Calculated properties

[r2SCAN+U] gillardite (Cu3Ni(OH)6Cl2): electron density of states mass = 13 m_e, effective density of conduction states at 300 K = 1.2e+21 per cm³, distance to the next conduction band of its spin = 0.17 eV, hole mass = 9.3 m_e, hole density of states mass = 9.0 m_e, effective density of valence states at 300 K = 6.7e+20 per cm³
[DFT-r2SCAN] PbLa3O6 [R-3]: electron density of states mass = 1.7 m_e, effective density of conduction states at 300 K = 5.5e+19 per cm³, distance to the next conduction band = 1.10 eV, hole mass = 8.0 m_e, hole density of states mass = 13 m_e, effective density of valence states at 300 K = 1.1e+21 per cm³
[r2SCAN+rVV10] CuSe6F2 [P-1]: electron density of states mass = 2.9 m_e, effective density of conduction states at 300 K = 1.2e+20 per cm³, distance to the next conduction band of its spin = 0.81 eV, hole mass = 1.9 m_e, hole density of states mass = 3.2 m_e, effective density of valence states at 300 K = 1.4e+20 per cm³
[DFT-r2SCAN] KCrTeO6 [P312]: electron density of states mass = 25 m_e, effective density of conduction states at 300 K = 3.2e+21 per cm³, distance to the next conduction band of its spin = 0.07 eV, hole mass = 8.4 m_e, hole density of states mass = 6.9 m_e, effective density of valence states at 300 K = 4.5e+20 per cm³
[DFT-r2SCAN] green phase BaLu2CuO5: electron density of states mass = 11 m_e, effective density of conduction states at 300 K = 9.5e+20 per cm³, distance to the next conduction band of its spin = 0.00 eV, hole mass = 12 m_e, hole density of states mass = 14 m_e, effective density of valence states at 300 K = 1.3e+21 per cm³
[r2SCAN+U] Cu2Mn(PO4)2 [P1]: electron density of states mass = 26 m_e, effective density of conduction states at 300 K = 3.4e+21 per cm³, distance to the next conduction band of its spin = 0.23 eV, hole mass = 15 m_e, hole density of states mass = 15 m_e, effective density of valence states at 300 K = 1.4e+21 per cm³
[r2SCAN+rVV10] C12H32CuLi2O18 [P1]: electron density of states mass = 6.3 m_e, effective density of conduction states at 300 K = 3.9e+20 per cm³, distance to the next conduction band of its spin = 2.12 eV, distance to the conduction bottom of the other spin = 2.19 eV, hole mass = 25 m_e, hole density of states mass = 8.2 m_e
[r2SCAN+rVV10] Rb2PuS3 [C2/m]: electron density of states mass = 7.7 m_e, effective density of conduction states at 300 K = 5.4e+20 per cm³, distance to the next conduction band of its spin = 0.06 eV, distance to the conduction bottom of the other spin = 1.32 eV, hole mass = 7.0 m_e, hole density of states mass = 5.9 m_e
[r2SCAN+U+rVV10] BaMnBr5 [C2/c]: electron density of states mass = 7.7 m_e, effective density of conduction states at 300 K = 5.4e+20 per cm³, distance to the next conduction band of its spin = 0.00 eV, hole mass = 1.5 m_e, hole density of states mass = 2.1 m_e, effective density of valence states at 300 K = 7.8e+19 per cm³
[r2SCAN+rVV10] NaTl2PSe4 [I-42m]: electron density of states mass = 0.94 m_e, effective density of conduction states at 300 K = 2.3e+19 per cm³, distance to the next conduction band = 0.51 eV, hole mass = 0.73 m_e, hole density of states mass = 1.2 m_e, effective density of valence states at 300 K = 3.3e+19 per cm³
[DFT-r2SCAN] Dy(SO4)F [Pnma]: electron density of states mass = 2.2 m_e, effective density of conduction states at 300 K = 8.3e+19 per cm³, distance to the next conduction band = 0.00 eV
[r2SCAN+U+rVV10] RbSrCrCl6 [P-31c]: electron density of states mass = 15 m_e, effective density of conduction states at 300 K = 1.4e+21 per cm³, distance to the next conduction band of its spin = 0.00 eV, distance to the conduction bottom of the other spin = 1.33 eV, hole mass = 10 m_e, hole density of states mass = 11 m_e
[r2SCAN+rVV10] Sr2CaCl6 [P42/mnm]: electron density of states mass = 0.48 m_e, effective density of conduction states at 300 K = 8.4e+18 per cm³, distance to the next conduction band = 0.21 eV, hole mass = 2.7 m_e, hole density of states mass = 2.6 m_e, effective density of valence states at 300 K = 1e+20 per cm³
[r2SCAN+rVV10] Na2CaI2Br2 [C2/m]: electron density of states mass = 0.89 m_e, effective density of conduction states at 300 K = 2.1e+19 per cm³, distance to the next conduction band = 0.26 eV, hole mass = 1.3 m_e, hole density of states mass = 2.6 m_e, effective density of valence states at 300 K = 1.1e+20 per cm³
[r2SCAN+U] NaCeCu2F8 [I422]: electron density of states mass = 8.0 m_e, effective density of conduction states at 300 K = 5.6e+20 per cm³, distance to the next conduction band of its spin = 0.08 eV, hole mass = 49 m_e, hole density of states mass = 21 m_e, effective density of valence states at 300 K = 2.4e+21 per cm³
[DFT-r2SCAN] weberite-type Gd3NbO7 [Cmcm]: electron density of states mass = 2.1 m_e, effective density of conduction states at 300 K = 7.4e+19 per cm³, distance to the next conduction band of its spin = 0.33 eV, distance to the conduction bottom of the other spin = 0.10 eV, hole mass = 1.9 m_e, hole density of states mass = 1.3 m_e
[DFT-r2SCAN] Na4PbS4 [P-42_1c]: electron density of states mass = 0.60 m_e, effective density of conduction states at 300 K = 1.2e+19 per cm³, distance to the next conduction band = 0.02 eV, hole mass = 1.6 m_e, hole density of states mass = 2.8 m_e, effective density of valence states at 300 K = 1.2e+20 per cm³
[r2SCAN+U] CaMo2O4 [Cm]: electron density of states mass = 5.6 m_e, effective density of conduction states at 300 K = 3.3e+20 per cm³, distance to the next conduction band of its spin = 0.41 eV, distance to the conduction bottom of the other spin = 0.33 eV, hole mass = 4.5 m_e, hole density of states mass = 3.1 m_e
[DFT-r2SCAN] Pa6UN12 [R-3]: electron density of states mass = 7.8 m_e, effective density of conduction states at 300 K = 5.5e+20 per cm³, distance to the next conduction band = 0.23 eV, hole mass = 2.9 m_e, hole density of states mass = 8.2 m_e, effective density of valence states at 300 K = 5.9e+20 per cm³
[DFT-r2SCAN] Na2CmF6 [P-3]: electron density of states mass = 4.4 m_e, effective density of conduction states at 300 K = 2.3e+20 per cm³, distance to the next conduction band of its spin = 0.07 eV, distance to the conduction bottom of the other spin = 3.07 eV, hole mass = 8.8 m_e, hole density of states mass = 6.3 m_e
[DFT-r2SCAN] Eu2Si5N8 [Pmn2_1]: electron density of states mass = 1.6 m_e, effective density of conduction states at 300 K = 4.9e+19 per cm³, distance to the next conduction band of its spin = 0.11 eV, distance to the conduction bottom of the other spin = 0.73 eV, hole mass = 44 m_e, hole density of states mass = 17 m_e
[r2SCAN+rVV10] RbVH2Cl8 [P-1]: electron density of states mass = 9.0 m_e, effective density of conduction states at 300 K = 6.8e+20 per cm³, distance to the next conduction band = 0.02 eV, hole mass = 3.5 m_e, hole density of states mass = 5.2 m_e, effective density of valence states at 300 K = 2.9e+20 per cm³
[DFT-r2SCAN] RbHgRhF6 [P312]: electron density of states mass = 1.1 m_e, effective density of conduction states at 300 K = 2.8e+19 per cm³, distance to the next conduction band = 0.88 eV, hole mass = 45 m_e, hole density of states mass = 37 m_e, effective density of valence states at 300 K = 5.6e+21 per cm³
[DFT-r2SCAN] K2VTe3O12 [R-3m]: electron density of states mass = 2.4 m_e, effective density of conduction states at 300 K = 9.5e+19 per cm³, distance to the next conduction band of its spin = 0.18 eV, hole mass = 15 m_e, hole density of states mass = 13 m_e, effective density of valence states at 300 K = 1.2e+21 per cm³